First-principles data

Compound, Space group, Case, Theory, Remark, Result
Na2ZnS2, "Ibam, orthorhombic", -, DFT-r2SCAN, -, "√⟨u_a²⟩ of Na at 298 K 0.155 Å; Na rms displacement from equilibrium along b, ⟨u_b²⟩^(1/2), at 298 K 0.140 Å; rms displacement of Na along c at 298 K 0.188 Å; √⟨u_a²⟩ of Zn at 298 K 0.118 Å; Zn rms displacement from equilibrium along b, ⟨u_b²⟩^(1/2), at 298 K 0.133 Å; rms displacement of Zn along c at 298 K 0.110 Å"
rutile tin(IV) oxide, -, "Sn-vacancy-assisted migration of Sn-site Zr, -4 charge state", DFT-r2SCAN, -, ΔE_m for 3D migration 3.35 eV; energy at the top of the highest solute-atom jump 3.35 eV
C4H7AgN2O3, "C222_1, orthorhombic", -, r²SCAN+rVV10, -, distance to the convex hull 153 meV per atom; cohesive energy (E_coh) 4.51 eV/atom; mass density 2.63 g cm⁻³
C22H18Ag4N4O8, P-1, -, r²SCAN+rVV10, -, m_h* at 10° from [1−1−1] 4.0 mₑ; m_h* at 18° from [01−1] 13 mₑ; m_h* at 25° from [110] 21 mₑ
NaBaCr2F9, P21/c, -, r²SCAN+U, -, largest sphere-integrated spin magnetic moment 2.37 μ_B; energy of the most stable non-altermagnetic spin configuration with respect to the most stable altermagnetic one -1.0 meV per magnetic atom
In4NPAs2, "R3m, rhombohedral", -, DFT-PBEsol, -, lowest optical phonon frequency at Γ (imaginary shown as negative) 32.86 cm^-1
Ca3AlP3, "Pnma, orthorhombic", H_i defect, DFT-HSE06, -, transition level (+/−) above E_v 1.17 eV; transition level (+/−) below E_c 0.39 eV
Nb4AuZnC2, "P-6m2, hexagonal", -, DFT-r2SCAN, -, interband part of Im ε(ω) at a photon energy of 3 eV 19; interband part of Im ε(ω) at a photon energy of 5 eV 8.5
Sc5NS4, I4/m, -, DFT-r2SCAN, -, absorption cross section per unit volume of a small sphere in water from 400 to 700 nm 36 μm²/μm³; absorption cross section per unit volume of a small sphere in water from 700 to 1350 nm 11 μm²/μm³
Sc2Rh4GaSn, "R-3m, rhombohedral", -, DFT-r2SCAN, -, real permittivity ε′ at 633 nm 0.30; absorptive part ε_2 of the complex permittivity for 633 nm light 17
Na2Sc2ZrS6, "C2/m, monoclinic", -, DFT-r2SCAN, -, electric field gradient V_zz at Na -0.29 ×10²¹ V/m²; η_Q(Na) 0.09; Na NQCC (absolute value) 0.740 MHz; highest NQR transition frequency for Na 0.371 MHz; electric field gradient V_zz at Sc 0.44 ×10²¹ V/m²; η_Q(Sc) 0.02
PbSnTe2, "R-3m, rhombohedral", holes in the valence band, r²SCAN + spin-orbit coupling, "The undoped crystal's own electrons and holes change the coefficient by 10 μV/K or more up to 10¹⁸ per cm³ at 300 K, up to 10¹⁹ at 600 K and up to 10²⁰ at 900 K, and the second set's often at heavier doping and lower temperature too. Those values hang on the gap, and on giving electrons and holes the same relaxation time. r2SCAN usually makes a gap too narrow. HSE06 gives these bands a gap of 0.06 eV", Seebeck coefficient S at T = 300 K and doping concentration 1e+18 cm⁻³ 156 uV/K; Seebeck coefficient S at T = 300 K and doping concentration 1e+19 cm⁻³ 121 uV/K; Seebeck coefficient S at T = 300 K and doping concentration 1e+20 cm⁻³ 114 uV/K; Seebeck coefficient S at T = 300 K and doping concentration 1e+21 cm⁻³ 42 uV/K
Rb2SrThS4, P2/m, -, r²SCAN+rVV10, -, formation energy per atom -2.09 eV/atom
Nb12MoO33, P1, -, DFT-r2SCAN, -, switching energy barrier ΔE (upper limit) 80.5 meV per atom; potential-well depth of the polar phase (upper limit) 80.5 meV per atom; upper bound on the theoretical polarization switching field 155 MV/cm; total-energy difference E(nonpolar reference) − E(polar) 80.5 meV per atom
Lu2Mo2C3, "C2/m, monoclinic", -, DFT-r2SCAN, -, K_0 173 GPa
NiCoSe4, "Pca2_1, orthorhombic", -, DFT-r2SCAN, -, K_0 84 GPa